Calculated properties

Ga₁₂MnY₄ (Im3̄m)
functional: DFT-r2SCAN
plasma frequency: 3.97 eV
rms Fermi velocity: 6.84 ×10⁵ m/s
resistivity times mean free path: 22.7 ×10⁻¹⁶ Ω m²
spin polarisation of current: -2 %

Mn₄WNb₅ (P4/mmm)
functional: DFT-r2SCAN
plasma frequency: 4.82 eV
rms Fermi velocity: 4.66 ×10⁵ m/s
resistivity times mean free path: 12.1 ×10⁻¹⁶ Ω m²
lowest plasma frequency: 4.28 eV
highest plasma frequency: 5.06 eV
resistivity times mean free path along best axis: 10.6 ×10⁻¹⁶ Ω m²